TaMoCo5Pt [P4/mmm] by PBEsol+DMFT => Sommerfeld constant 34.912 mJ/(mol K²)
V₂Ga intermetallic, (110)-oriented film, thickness ≈ 11 Å, Ge substituted for the outermost Ga by PBEsol+DMFT => Sommerfeld constant 16.554 mJ/(mol K²)
zirconium molybdenum vanadium nitride (ZrMo₄VN₆) [#146] by PBEsol+DMFT => Sommerfeld constant 20.78 mJ/(mol K²)
h-Al₂Ti by PBEsol+DMFT => Sommerfeld constant 3.162 mJ/(mol K²)
Ti₂Fe intermetallic [#139] by PBEsol+DMFT => Sommerfeld constant 11.193 mJ/(mol K²)
Ir₅Ni intermetallic [#123] by PBEsol+DMFT => Sommerfeld constant 14.802 mJ/(mol K²)
Co2Ni3Pt3Al4 [Pm], 1 + 1 superlattice by PBEsol+DMFT => Sommerfeld constant 36.10 mJ/(mol K²)
titanium monosilicide (TiSi) [#225] by PBEsol+DMFT => Sommerfeld constant 1.344 mJ/(mol K²)
RuNi₅ intermetallic [#59], (010) surface plane, t_film = 11.2 Å by PBEsol+DMFT => Sommerfeld constant 52.032 mJ/(mol K²)
Pd3Au [I4/mmm] by PBEsol+DMFT => Sommerfeld constant 17.112 mJ/(mol K²)
zirconium chromium arsenide (Zr₆CrAs₂) [#189], under 20 GPa by PBEsol+DMFT => Sommerfeld constant 15.381 mJ/(mol K²)
vanadium tetraphosphide (VP4) [#15] by PBEsol+DMFT => Sommerfeld constant 8.735 mJ/(mol K²)
VMnCoNi [Pmmm] by PBEsol+DMFT => Sommerfeld constant 30.892 mJ/(mol K²)
Ta2VC [P63/mmc] by PBEsol+DMFT => Sommerfeld constant 15.172 mJ/(mol K²)
scandium bismuth ruthenium oxide (ScBi₃Ru₂O₉) [#12], under 10 GPa by PBEsol+DMFT => Sommerfeld constant 43.44 mJ/(mol K²)
ordered FeGa₀.₂Al₀.₈ [#123] by PBEsol+DMFT => Sommerfeld constant 11.320 mJ/(mol K²)
Fe4ZnGa3 [R-3m], -2.4% uniaxial strain along [1-100], other dimensions held by PBEsol+DMFT => Sommerfeld constant 71.240 mJ/(mol K²)
zirconium vanadium nickel silicide (ZrVNi₂Si₄) [#99] by PBEsol+DMFT => Sommerfeld constant 21.384 mJ/(mol K²)
Ru3Mo3Al2 [R32] by PBEsol+DMFT => Sommerfeld constant 17.864 mJ/(mol K²)
Mo₂TaHfZr₄C₈ [#12], -2% isotropic strain within the (001) plane by PBEsol+DMFT => Sommerfeld constant 12.94 mJ/(mol K²)
CoAu₃In₂ intermetallic [#8] by PBEsol+DMFT => Sommerfeld constant 21.360 mJ/(mol K²)
ScNi₂Ga intermetallic [#225], (110) surface plane, t_film = 4.2 Å by PBEsol+DMFT => Sommerfeld constant 6.008 mJ/(mol K²)
RuAl₂ intermetallic [#139], -0.75% isotropic strain within the (100) plane by PBEsol+DMFT => Sommerfeld constant 0.735 mJ/(mol K²)
IrRuLaAsSi [#99], (1+1) SL by PBEsol+DMFT => Sommerfeld constant 4.020 mJ/(mol K²)
alpha-titanium (Ti) [#194], uniaxial [11̄00] strain of -0.8% by PBEsol+DMFT => Sommerfeld constant 2.598 mJ/(mol K²) [experiment: unstrained Ti (P63/mmc): Sommerfeld coefficient 3.3 mJ/(mol K²) (low temperature)]
CoPt₄ intermetallic [#166] by PBEsol+DMFT => Sommerfeld constant 61.50 mJ/(mol K²)
MoSi2-type AlCr₂, -1.6% isotropic strain within the (110) plane by PBEsol+DMFT => Sommerfeld constant 9.423 mJ/(mol K²)
tetragonal dimolybdenum boride (Mo2B) [#140] by PBEsol+DMFT => Sommerfeld constant 5.511 mJ/(mol K²) [experiment: Sommerfeld coefficient 8.52 mJ/(mol K²)]
Nb2PdS4 [P-1] by PBEsol+DMFT => Sommerfeld constant 9.373 mJ/(mol K²)
V4AgS8 [I-4m2], (001) surface, 4.8 Å film by PBEsol+DMFT => Sommerfeld constant 152.5 mJ/(mol K²)
PdAg7 [Fm-3m] by PBEsol+DMFT => Sommerfeld constant 4.224 mJ/(mol K²)
Co₃Ni₂Cu intermetallic [#12] by PBEsol+DMFT => Sommerfeld constant 95.46 mJ/(mol K²)